DFT results

GGA-PBEsol run on TaNbW2Mo8 in P-1, no. 2, under biaxial strain of +1.2% in the (100) plane finished: minimum optical phonon frequency ω_min at the Γ point (imaginary modes negative) = 121.9 cm-1